optB86b-vdW run on 1T-PtTe2 finished: interlayer sliding barrier = 11.30 meV/Å², sliding energy barrier (higher value if there are two interlayer gaps) = 11.30 meV/Å²
r2SCAN+rVV10 run on VTe [#129] finished: interlayer sliding barrier = 6.83 meV/Å², sliding energy barrier (higher value if there are two interlayer gaps) = 6.83 meV/Å²
r2SCAN+D4 run on PtTe [#166] finished: interlayer sliding barrier = 11.82 meV/Å², sliding energy barrier (higher value if there are two interlayer gaps) = 11.82 meV/Å²
r2SCAN+rVV10 run on MgGa2Te4 [R-3m] finished: interlayer sliding barrier = 1.88 meV/Å², sliding energy barrier (higher value if there are two interlayer gaps) = 1.88 meV/Å²
r2SCAN+rVV10 run on YInSe3 [#160] finished: interlayer sliding barrier = 2.77 meV/Å²
r2SCAN+rVV10 run on MnHf3S8 [#166] finished: interlayer sliding barrier = 1.92 meV/Å², sliding energy barrier (higher value if there are two interlayer gaps) = 1.92 meV/Å²
r2SCAN+rVV10 run on TaS2 [P63mc] finished: interlayer sliding barrier = 1.48 meV/Å², sliding energy barrier (higher value if there are two interlayer gaps) = 1.48 meV/Å²
r2SCAN+rVV10 run on Ta2CSeS [P321] finished: interlayer sliding barrier = 0.12 meV/Å², sliding energy barrier (higher value if there are two interlayer gaps) = 0.24 meV/Å²
r2SCAN+rVV10 run on Bi3Se4 [R-3m] finished: interlayer sliding barrier = 3.19 meV/Å², sliding energy barrier (higher value if there are two interlayer gaps) = 3.19 meV/Å²